First-principles data

CoVO4 (space group Cmcm) was studied in r2SCAN meta-GGA, where its cell volume V (24 atoms) equals 253.9 Å³.
ScTiMn4 (space group F-43m) was studied in DFT (PBEsol), where its cell volume (Z = 4) equals 307.1 Å³.
Within HSE06 hybrid DFT, BaV2As2O11 (space group R-3m) is found to have a unit cell volume (hexagonal axes, 48 atoms) of 677.6 Å³.
Within r2SCAN meta-GGA, TiTcBe4 (space group F-43m) is found to have a unit-cell volume (24 atoms) of 244.6 Å³ and a volume per atom of 10.19 Å³.
Within DFT-LDA, Ag3VS3Se (space group R3m) is found to have a cell volume (hexagonal axes, Z = 3) of 583.7 Å³ and a volume per atom of 24.32 Å³.
Rh2O3(II)-type In2O3 was studied in DFT-LDA, where its volume of the conventional unit cell (20 atoms) equals 240.8 Å³ and its volume per atom equals 12.04 Å³.
filled skutterudite EuOs4Sb12 was studied in revPBE, where its conventional cell volume (Z = 2) equals 851.0 Å³.
Within r2SCAN0, CsCl-type ZrCo is found to have a volume of the conventional unit cell of 34.42 Å³ and a number of formula units Z of 1.
TmGaAl (space group P-6m2) was studied in DFT (PBEsol), where its cell volume V (Z = 1) equals 57.30 Å³.
Within AM05, LaPtSi2 (space group R-3m) is found to have a volume of the unit cell (hexagonal axes, 12 atoms) of 231.5 Å³ and a volume per atom of 19.29 Å³.
Within DFT (PBEsol), Ga4As3N (space group Pm-3m) is found to have a cell volume of 133.6 Å³ and a number of formula units Z of 1.
LiSb3O4Cl2 (space group Amm2) was studied in r2SCAN meta-GGA, where its unit-cell volume equals 330.7 Å³ and its number of atoms in the cell equals 20.
Within PET-MAD-S 1.6 (machine-learned potential), TiAlCu6 (space group Pmm2) is found to have a cell volume (Z = 1) of 98.63 Å³ and a volume per atom of 12.33 Å³.
Within r2SCAN+D4, In2GaAlAs4 (space group Pmm2) is found to have a cell volume V of 201.9 Å³ and a number of formula units Z of 1.
La2O2(CO3) (space group C2/c) was studied in r2SCAN meta-GGA, where its unit cell volume (Z = 12) equals 1381 Å³.
Cs2AlU3O12 (space group R-3m) was studied in r2SCAN meta-GGA, where its cell volume (hexagonal axes, 54 atoms) equals 935.8 Å³ and its volume per atom equals 17.33 Å³.
BeCd2S2Se (space group Imm2) was studied in vdW-DF2, where its unit-cell volume (12 atoms) equals 291.8 Å³.
Cs2SrSnCl6 (space group P4/mmm) was studied in DFT (PBEsol), where its unit cell volume (Z = 1) equals 346.8 Å³.
Within HSE06 hybrid DFT, GaSb is found to have a unit cell volume of 231.4 Å³ and a number of atoms in the cell of 8.
Within MS-PBEl, Hf2Pd3Pt3 (space group Fmmm) is found to have a unit cell volume (32 atoms) of 500.8 Å³ and a volume per atom of 15.65 Å³.
ZnCd5Se3TeS2 (space group Pm) was studied in Stillinger-Weber (force field), where its cell volume (Z = 1) equals 321.0 Å³.
Within r2SCAN+U+rVV10, Mg2In2Se5 (space group R3m) is found to have a unit cell volume (hexagonal axes) of 2887 Å³ and a number of formula units Z of 12.
CsCo4GaSe6 (space group F222) was studied in r2SCAN meta-GGA, where its volume of the unit cell (Z = 4) equals 1518 Å³ and its volume per atom equals 31.62 Å³.
Within vdW-DF3-opt2, BiSF (space group P3m1) is found to have a volume of the conventional unit cell (Z = 1) of 61.40 Å³ and a volume per atom of 20.47 Å³.